First-principles data

PET-MAD-S 1.6 (machine-learned potential) predicts that Pd$_3$RhSc$_4$ (space group P4/mmm) has a frequency of the lowest Γ-point optical mode (negative values denote imaginary frequencies) of 59.15 cm⁻¹.
r²SCAN predicts that Dy2CoGa8 (space group P4/mmm) has an unscreened Drude plasma frequency ħω_p of 5.14 eV, a minimum unscreened plasma energy over polarizations of 3.32 eV, a first (lowest) plasmon energy of 14.77 eV, a LSPR quality factor −ε′/ε″ (λ = 633 nm) of 0.13, a fraction of incident sunlight absorbed by an opaque specimen of 36 % and a daylight transmission at 10 nm thickness of 15 %.
r²SCAN predicts that V$_3$LaO$_9$ (010) (space group P2$_1$/m) (top layer O, then V) has a calculated surface band gap of 2.69 eV.
r²SCAN gives Fe$_8$VTi$_3$ (space group R3m) a magnetic moment on the vanadium atom of -2.17 μ_B.
HSE06+SOC gives indium(II) sulfide (space group I4/mmm) a thermopower S (undoped, T = 300 K) of 114 uV/K, a thermopower S (undoped, T = 600 K) of 23 uV/K and a thermopower S (undoped, T = 900 K) of -12 uV/K.
r²SCAN gives BiTlTi$_6$ (space group Amm2) a formation energy from the elements of -0.1 eV atom⁻¹.
r²SCAN+SOC predicts that holes in YScF6 (space group Fm-3m) has a Seebeck coefficient α for a doping density of 1e+18/cm³ at 600 K of 880 uV/K, a Seebeck coefficient α for a doping density of 1e+19/cm³ at 600 K of 682 uV/K, a Seebeck coefficient α for a doping density of 1e+20/cm³ at 600 K of 484 uV/K and a Seebeck coefficient α for a doping density of 1e+21/cm³ at 600 K of 285 uV/K.
GW (G0W0 from r²SCAN) gives cubic zirconium pyrovanadate (space group Pa$\bar{3}$) a calculated E$_g$^dir of 4.68 eV, a VBM quasiparticle weight Z of 0.72, a quasi-particle pole strength at the conduction band bottom of 0.74, a calculated band gap with SOC of 4.65 eV and a calculated direct gap E$_g$,dir with spin-orbit coupling included of 4.68 eV. Experiment gives it an optical gap of 2.05 eV (ceramic, 298 K, UV-vis absorption).
r²SCAN gives V4InSnC2 (space group P-6m2) a vanadium 3d occupation number per atom of 3.9, an occupied V 3d band centre relative to E$_F$ of -2.53 eV, an indium 5s occupation number per atom of 1.1, an occupied In 5s band centre relative to E$_F$ of -6.09 eV, an indium 5p occupation number per atom of 2.3 and an occupied In 5p band centre relative to E$_F$ of -3.59 eV.
r²SCAN predicts that CuScO$_3$ (space group Pbcm) (in the YCuO$_3$ lattice) has an average nearest-neighbor distance ⟨d$_{NN}$⟩ of 1.921 Å and an average distance from the Sc site to its 8 nearest neighbors of 2.355 Å.
r²SCAN+rVV10 predicts that CuC$_6$H$_8$O$_4$·2H$_2$O (space group P$\bar{1}$) has a magnetic moment on the copper atom of 0.70 μ_B.
r²SCAN predicts that EuBiP$_2$O$_8$ (space group I$\bar{4}$m2) has a formation energy from the elements of -2.5 eV atom⁻¹.
r²SCAN gives AlAsSe$_3$ (space group C2/m) a r2SCAN band gap without spin-orbit coupling of 1.05 eV.
r²SCAN gives Ni3Ga (space group I4/mmm) a mean atoms-in-molecules (AIM) basin volume for Ni of 11.1 Å3 and a mean atoms-in-molecules (AIM) basin volume for Ga of 11.1 Å3.
r²SCAN predicts that AlAgSiS$_4$ (space group C2) (remark: doubtful: two programs disagree under PBEsol) has a conduction-band effective mass of 1.34 m_0.
r²SCAN+U predicts that CrYTeO$_6$ (space group P$\bar{3}$1c) (calculated at 300 K) has a lattice component of thermal conductivity (κ$_l$) of 13 W/m-K, a κ$_{lat}$ without phonon-isotope scattering of 13 W/m-K, a κ$_L$ at 100 nm grain size of 7.6 W/m-K, a lattice thermal diffusivity α$_L$ of 5.1 mm²/s, an isochoric heat capacity Cv of 2.46 MJ/(m³ K) and an anharmonic linewidth/frequency (heat-capacity-weighted, %) of 0.81.